Computed values

Ta2AlCo5 (No. 21), -1.2% strain applied along the [100] axis by PBEsol+DMFT => electronic heat capacity coefficient γ 40.240 mJ/(mol K²)
MgMo2O4 (No. 227) by PBEsol+DMFT => electronic heat capacity coefficient γ 4.522 mJ/(mol K²)
Y2RuAu (P4/mmm) by r2SCAN => energy above hull 67 meV/atom, cohesive energy 5.09 eV/atom, states at Fermi level 0.51 per eV per atom, unenhanced Sommerfeld coefficient 4.76 mJ/(mol K²), density 9.31 g/cm³, formation energy with spin-orbit coupling -0.618 eV/atom
Co10GaB3 (No. 225) by r2SCAN => energy above hull 64 meV/atom, cohesive energy 4.99 eV/atom, states at Fermi level 0.92 per eV per atom, unenhanced Sommerfeld coefficient 30.4 mJ/(mol K²), density 8.27 g/cm³